Simulation summary

At the HSE06 level, CrVO4 (C2/m) shows a calculated smallest valence-to-conduction band separation at the same k-point of 2.61 eV.
According to r²SCAN, Lu₃AlO₆ (Cmc2₁) has a single-crystal elastic constant C44 of 68.7 GPa, a single-crystal elastic constant C55 of 61.4 GPa and a single-crystal elastic constant C66 of 56.7 GPa.
According to r2SCAN+rVV10 shifted to the HSE06 gap, PdS6I2 (P-1) has a calculated absorption edge offset above E_g of 0.34 eV, an energy at which direct absorption first reaches 10 per micrometre of 2.74 eV, a coefficient of direct absorption for 589 nm light of 2.9 per μm and a limiting efficiency of a 0.5-micrometre-thick solar cell based on the direct absorption spectrum of 20.1 %.
According to r2SCAN + SOC, Bi₃AsS₃ (P2₁/m) (remark: The undoped crystal's own electrons and holes change the coefficient by 10 μV/K or more up to 10¹⁹ per cm³ at 300 K, up to 10²⁰ at 600 K and up to 10²⁰ at 900 K, and the second set's often at heavier doping and lower temperature too. Those values hang on the gap, and on giving electrons and holes the same relaxation time. r2SCAN usually makes a gap too narrow. HSE06 gives these bands a gap of 0.05 eV) has an undoped thermopower at 300 K with ∇T along the direction of best electrical conduction of 30 μV K⁻¹, an undoped thermopower at 600 K with ∇T along the direction of best electrical conduction of 20 μV K⁻¹, an undoped thermopower at 900 K with ∇T along the direction of best electrical conduction of -13 μV K⁻¹, a S (undoped, second-best conducting axis, 300 K) of 68 μV K⁻¹, a S (undoped, second-best conducting axis, 600 K) of 64 μV K⁻¹ and a S (undoped, second-best conducting axis, 900 K) of 27 μV K⁻¹.
At the r2SCAN+rVV10 shifted to the HSE06 gap level, LaCuSnSe₃ (Cmcm) shows a calculated absorption edge offset above E_g of 0.21 eV, an energy at which direct absorption first reaches 10 per micrometre of 2.53 eV, a coefficient of direct absorption for 589 nm light of 2.1 per μm and a limiting efficiency of a 0.5-micrometre-thick solar cell based on the direct absorption spectrum of 19.8 %.
At the r2SCAN+rVV10 level, the (10-11) surface of ScHfMnCo3 (R3m) shows a surface formation energy of 2.52 J m-2.
According to r²SCAN, La₂NiRh (P2₁/m) has an intensity reflection coefficient at 450 nm of 54 %, an intensity reflection coefficient at 550 nm of 58 %, an intensity reflection coefficient at 633 nm of 59 % and an intensity reflection coefficient at 650 nm of 58 %.
At the r²SCAN level, Ca5Au4 (P21/c) shows a ρλ figure of merit along the worst transport axis of 30.7 ×10⁻¹⁶ Ω m².
At the PBEsol level, Sc₂Ni₂Sn (P4/mbm) shows a formation energy from the elements of -0.64 eV/atom.
At the r2SCAN+rVV10 level, AgOs₂O₂Br₆ (Cm) shows an unscreened Drude plasma energy of 2.90 eV, a smallest principal value of unscreened ħω_p of 0.65 eV, a lowest plasmon frequency of 3.64 eV, a width of the transparent region above the plasmon frequency of 0.00 eV and a solar absorptivity of the opaque material of 66 %.
At the HISS level, a neutral Pd vacancy in BaPdBiSb (P21/m) (32-atom cell) shows an electronic density of states near the Fermi level (within about 0.4 eV) of 0.329 states/eV per atom.
At the r2SCAN+rVV10 with HSE06 band edges level, a Pb-site vacancy in PbSnTe₂ (P4/mmm) (defect formation energy minimized over growth conditions) (remark: Its formation energy is below zero at every Fermi level, so either the crystal takes up this defect in bulk, or a competing phase that would limit it isn't listed) shows a formation energy with the Fermi level at midgap of -0.80 eV.
According to HSE06, a Sm-for-Ag substitution in CsAgO (I4/mmm) (remark: further charges may be stable; 4f levels left out) has an E(+/2+) - E_VBM of 1.38 eV, an E_CBM - E(+/2+) of 1.37 eV, an E(0/+) - E_VBM of 2.30 eV and an E_CBM - E(0/+) of 0.45 eV.
At the r²SCAN level, Ca₂Pd₃O₈ (C2/m) shows a vibrational frequency with the highest IR intensity of 507 cm^-1, an intensity of the strongest infrared line of 1373 km/mol, a sum of infrared (IR) band intensities of 7858 km/mol and a highest longitudinal-optic (LO) polar mode frequency of 666 cm^-1.
At the r2SCAN+rVV10 level, CsHgIn₂Br₈ (R3̄) shows a magnetization M of 0.00 Bohr magnetons per atom.
At the rev-vdW-DF2 level, AlGa₅N₅As (P3m1) (external pressure of 3 GPa) shows a volume of 12.8 Å3/atom.
At the HSE06 level, arsenopyrite-type iridium pernitride (+1.5% [100] uniaxial strain) shows a unit-cell parameter a of 4.873 Å, a unit cell dimension b of 4.863 Å, a cell parameter along the c axis of 4.839 Å, a ρ of 13.44 g/cm^3, an average nearest-neighbor distance of 1.621 Å and a minimum first-shell coordination distance d_min of N of 1.417 Å.
At the r2SCAN+U+rVV10 level, SrPb₂MnCl₈ (P2/m) shows a Cl 3p-band center vs. VBM (occupied states) of -2.08 eV.
According to r²SCAN, Sc₃Cu₃GeSi₂ (P6̄2m) has a single-crystal elastic constant C11 of 203 GPa, a single-crystal elastic constant C12 of 56.6 GPa, a single-crystal elastic constant C13 of 80.1 GPa, a single-crystal elastic constant C33 of 215 GPa and a single-crystal elastic constant C44 of 97.0 GPa.
At the r2SCAN+rVV10 level, BaCuCrTe₃ (P2₁/m) (remark: may be too low, without LO-TO splitting) shows an upper limit of the phonon spectrum of 228 cm^-1.
According to r2SCAN+rVV10, Ba₂Sn₃S₈ (C2/m) (at a temperature of 300 K) has a lattice thermal conductivity along the a axis of 2.1 W/mK, a lattice contribution to the b-axis thermal conductivity of 1.9 W/mK and a lattice thermal conductivity κ_l in the c direction of 2.9 W/mK.
According to r²SCAN, PbAl2S4 (Cccm) has a conduction-band density-of-states effective mass of 1.3 m₀, a CB effective density of states at 300 K of 3.7e+19 per cm³, a splitting between the lowest and second-lowest conduction bands of 0.25 eV, a hole effective mass m_p* of 1.1 m₀, a DOS effective mass m*_DOS (holes) of 2.0 m₀ and a hole effective density of states (Nv) at 300 K of 7.2e+19 per cm³.
At the r²SCAN level, Fe₇Ni (Pmmm) shows an electronic density of states near the Fermi level (within about 0.2 eV) of 0.546 states/eV per atom, a spin polarization near the Fermi level of -50.89 %, a VRH shear modulus G of 67.34 GPa, an aggregate Young's modulus Y (VRH) of 179.7 GPa, a largest on-site spin moment of 2.998 μ_B and a Poisson's ratio from the Hill-averaged bulk and shear moduli of 0.334.
According to r2SCAN+rVV10, CaCd₇Te₁₆ (R3̄) has a formation energy from the elements of -0.41 eV/atom.
According to r²SCAN, TaN (P-62m) has a reaction exothermicity with solid nickel of 0.00 eV per Ni atom and a relative mass increase Δm/m_0 for the first Ni uptake step of 0.0 %.
According to r2SCAN+rVV10, β-zirconium nitride chloride (at a temperature of 600 K) has a cutoff frequency for 50% of the phonon heat transport in 100 nm grains of 104 cm^-1 and a cutoff frequency for 90% of the phonon heat transport in 100 nm grains of 238 cm^-1.
According to r²SCAN, Dy4CrGa12 (Im-3m) has a formation energy from the elements of -0.56 eV/atom.
According to r²SCAN, CaAg₃Al₃ (P2₁/m) has an average Bader volume per Ca atom of 13.7 Å3, an average Bader volume per Ag atom of 24.0 Å3 and an average Bader volume per Al atom of 15.5 Å3.
At the r2SCAN+U level, Sr₄Fe₃MoO₁₂ (Im3̄m) shows a ρ of 5.54 g/cm^3.
According to r²SCAN, LiLuCu2As2 (P-3m1) has an unscreened Drude plasma energy of 1.51 eV, a lowest plasmon frequency of 16.89 eV, a solar absorptivity of the opaque material of 54 %, a luminous transmittance of a 10 nm thick film of 27 %, a width of the hyperbolic frequency range of 0.00 eV and an average imaginary part of the interband relative permittivity (800–2500 nm) of 10.
At the r²SCAN level, HfRhPt (P6₃/mmc) shows a C_abs/V of a small sphere in water (400–700 nm) of 9.6 μm²/μm³ and a C_abs/V of a small sphere in water (700–1350 nm) of 5.7 μm²/μm³.
At the r2SCAN+U level, NaDyNiWO6 (P21) (at 600 K) shows a cutoff frequency for 50% of the phonon heat transport in 100 nm grains of 57 cm^-1 and a cutoff frequency for 90% of the phonon heat transport in 100 nm grains of 206 cm^-1.